DFT results

ZnSb$_2$O$_6$ (P$\bar{3}$1m, #162)
functional: PBEsol
remark: doubtful
reciprocal of the direction-averaged inverse hole effective mass: 3.210 mₑ

PbHg$_2$MgTe$_3$S (P1, #1)
functional: r2SCAN
reciprocal of the direction-averaged inverse hole effective mass: 0.917 mₑ

BaAs$_2$Sb (C2/m, #12)
functional: r2SCAN
reciprocal of the direction-averaged inverse hole effective mass: 0.872 mₑ
G$_H$: 17.55 GPa
Young's modulus (Voigt–Reuss–Hill average): 45.11 GPa
Poisson's ratio (Hill): 0.285
v$_L$ (polycrystal): 3.268 km s⁻¹

Ba4N2HI (R-3m)
functional: LDA
reciprocal of the direction-averaged inverse hole effective mass: 1.011 mₑ

Rb$_2$NaLiCu$_2$As$_2$ (Pm, #6)
functional: LDA
reciprocal of the direction-averaged inverse hole effective mass: 0.379 mₑ

C3H6N8O6 (P-1), at 1 GPa
functional: r²SCAN+D3(BJ)
remark: doubtful: two programs disagree under rVV10
reciprocal of the direction-averaged inverse hole effective mass: 4.788 mₑ

Rb$_2$LiI$_3$Br$_6$ (C2/m, #12)
functional: r2SCAN
remark: doubtful
reciprocal of the direction-averaged inverse hole effective mass: 1.765 mₑ

SrZnO2 (Pna21)
functional: r2SCAN
remark: doubtful
reciprocal of the direction-averaged inverse hole effective mass: 5.525 mₑ

ScInN$_2$ (Pmma, #51)
functional: r2SCAN
reciprocal of the direction-averaged inverse hole effective mass: 0.750 mₑ

AgAuGa$_2$S$_4$ (P222$_1$, #17)
functional: LDA
reciprocal of the direction-averaged inverse hole effective mass: 0.245 mₑ

wurtzite MgTe
functional: PBEsol
reciprocal of the direction-averaged inverse hole effective mass: 0.443 mₑ

Cd$_2$TiSe$_2$S$_2$ (Fmm2, #42)
functional: LAK
reciprocal of the direction-averaged inverse hole effective mass: 0.949 mₑ